Formula & Space group & Method & Unscreened Drude plasma energy [eV] & Unscreened plasma energy (minimum over polarisation directions) [eV] & Lowest plasmon energy [eV] & Solar absorptance of an opaque sample [%] & Luminous transmittance T$_{lum}$ for a 10 nm thin film [%] & Bandwidth of hyperbolic dispersion [eV] \\
\hline
Ba$_2$ZnAl$_2$ & Immm, orthorhombic & r²SCAN & 3.06 & 1.11 & 9.46 & 51 & 36 & 0.23 \\